ScHfN2 [R-3m], wavelength: 633, thickness: 10 by PBEsol => CIELAB red–green component 33, CIE b* 58, chroma C* 67, solar-weighted absorptance of a planar surface 29 %, daylight transmittance at a film thickness of 10 nm 91 %, spectral width of the hyperbolic region 0.00 eV